Simulation summary

Al₄P₃Bi (I4̄2m) | r2SCAN | cell volume V (16 atoms) 365.3 Å³ | volume per atom 22.83 Å³
CaLaH3F2 (P-4m2) | PBEsol | cell volume V 83.65 Å³ | number of formula units Z 1 | volume per atom 11.95 Å³
CaBF5 (Pmn21) | WC | cell volume V (14 atoms) 149.0 Å³
rhodium vanadate (I4₁md) | r2SCAN+U | cell volume V 243.1 Å³ | number of formula units Z 4 | volume per atom 10.13 Å³